Calculated properties

Y6WO12 (space group R-3), N on O's site, site 18f at 0.04 0.18 0.89 / r2SCAN with HSE06 band edges / zero-phonon line for electron capture in charge state 0: 3.22 eV / relaxation energy for electron capture in charge state 0: 1.43 eV / avg. phonon energy (e⁻ capture at q = 0): 56 meV / S (Huang–Rhys, lower bound) for e⁻ capture at q = 0: 25.6 / classical electron capture barrier ΔE_b (initial charge 0): 0.56 eV / luminescence peak if a centre of charge 0 captures an electron radiatively: 1.79 eV
Pb2NbO2(SeO3)2Cl (space group P21), Tl replacing Pb (Tl(Pb)), 2a site at (0.18, 0, 0.2) / r2SCAN with HSE06 band edges (remark: further charges may be stable) / zero-phonon line for electron capture in charge state 0: 2.62 eV / relaxation energy for electron capture in charge state 0: 1.03 eV / avg. phonon energy (e⁻ capture at q = 0): 42 meV / classical electron capture barrier ΔE_b (initial charge 0): 0.62 eV / luminescence peak if a centre of charge 0 captures an electron radiatively: 1.59 eV / FWHM at room temperature of the luminescence from electron capture by a centre of charge 0: 0.60 eV
ordered LiTa0.25Nb0.75O3 (space group R3), vacant O site (Va(O)), site 9b, x/a = 0.01, y/b = 0.38, z/c = 0.47 / r2SCAN with HSE06 band edges (remark: further charges may be stable) / ZPL position for hole capture by a center of charge +1: 4.08 eV / relaxation energy for hole capture in charge state +1: 1.08 eV / average phonon energy for hole capture in charge state +1: 67 meV / HR factor S, lower limit (h⁺ capture, charge state +1): 16.1 / emission maximum assuming radiative hole capture by a center of charge +1: 2.99 eV
barium titanium tin oxide (Ba2TiSnO6) (space group Fm-3m), F replacing O (F(O)) / r2SCAN with HSE06 band edges (remark: further charges may be stable) / ZPL position for hole capture by a center of charge 0: 3.61 eV / relaxation energy for hole capture in charge state 0: 0.87 eV / average phonon energy for hole capture in charge state 0: 80 meV / HR factor S, lower limit (h⁺ capture, charge state 0): 10.8 / classical energy barrier for hole capture by multiphonon emission at charge 0: 2.16 eV / emission maximum assuming radiative hole capture by a center of charge 0: 2.74 eV